ZrNb2C in P63/mmc by PET-OMat-S (machine-learned potential) → unit-cell volume (8 atoms) 132.5 Å³
tetragonal Ti2Al2WRu3 in P4mm, #99 by PBEsol → unit-cell volume 113.0 Å³, number of atoms in the cell 8
TaV2Rh3Ni6 in C2/m by PBEsol → unit-cell volume (Z = 2) 288.8 Å³
rhombohedral NiCu4Al2 in R-3m, #166 by r2SCAN+rVV10 → unit-cell volume (hexagonal axes, Z = 3) 253.8 Å³